Simulation summary

## CaCuO₂ (space group P4/mmm), +1.6% biaxial strain in the (110) plane
PBEsol+DMFT results
linear specific heat coefficient γ: 3.832 mJ/(mol K²)

## amorphous Sb31Ge23P7Se39
r²SCAN+rVV10 results
remark: a learned potential made the glass
vibrational contribution to the entropy at 300 K: 4.99 k_B per atom
zero-point energy per atom: 25.5 meV/atom

## FePdS₂ (space group P6̄m2), -1% uniaxial strain along [0001]
PBEsol+DMFT results
linear specific heat coefficient γ: 11.736 mJ/(mol K²)

## CdP4 (space group P21/c)
DFT (PBEsol) results
min. optical phonon freq. at Γ (imag. as negative): 31.30 cm⁻¹
αV/3 (300 K): 8.670 ×10⁻⁶ K⁻¹
thermodynamic Grüneisen parameter γth at 300 K: 0.944
isobaric heat capacity at 300 K: 108.80 J/(mol K)
S(298.15 K): 142.45 J/(mol K)

## Al₅As₄Sb (space group I4̄m2)
PET-OMAD-S (machine-learned potential) results
min. optical phonon freq. at Γ (imag. as negative): 58.07 cm⁻¹
αV/3 (300 K): 2.753 ×10⁻⁶ K⁻¹
thermodynamic Grüneisen parameter γth at 300 K: 0.335
isobaric heat capacity at 300 K: 223.2 J/(mol K)
S(298.15 K): 301.1 J/(mol K)

## Ba₃CaRu₄O₁₂ (space group Amm2)
PBEsol+DMFT results
linear specific heat coefficient γ: 119.02 mJ/(mol K²)

## Ti2IrPd (space group Fm-3m)
r2SCAN meta-GGA results
energy above hull (E_hull): 58 meV/atom
cohesive energy: 5.87 eV atom⁻¹
electronic density of states at the Fermi level N(EF): 0.88 per eV per atom
band value of the electronic specific heat coefficient: 8.28 mJ/(mol K²)
density ρ: 10.74 g/cc
formation energy per atom including spin-orbit coupling: -0.719 eV atom⁻¹

## Ca2Ni4GaAs3 (space group P-4m2)
r2SCAN meta-GGA results
energy above hull (E_hull): 26 meV/atom
cohesive energy: 4.12 eV atom⁻¹
electronic density of states at the Fermi level N(EF): 0.60 per eV per atom
band value of the electronic specific heat coefficient: 14.1 mJ/(mol K²)
density ρ: 6.34 g/cc